Computed values

Within r²SCAN, Al<sub>3</sub>Zr<sub>5</sub>Mg (No. 193) (remark: metallic, and in good metals electrons carry most of the heat) is found to have a B/G ratio of 1.60, a longitudinal speed of sound of 6.02 km s⁻¹, a transverse acoustic velocity of 3.52 km s⁻¹, an average sound velocity of 3.90 km s⁻¹, a Debye temp. of 426 K and a minimum lattice thermal conductivity of 0.98 W/(m K).